EuNd2Zn11 (Immm) was studied in PBE+U, where its cell volume V (28 atoms) equals 541.0 Å³.

Within optB88-vdW, FeMo2O8Rb (P-3m1) is found to have a volume of the unit cell (Z = 1) of 209.0 Å³.

Within PBE+D3(BJ)+SOC, C3Ge (P-6m2) is found to have a cell volume V (Z = 1) of 53.61 Å³.

Within DFT (PBEsol), Cr3Ge (P63/mmc) is found to have a cell volume (Z = 2) of 94.62 Å³ and a volume per atom of 11.83 Å³.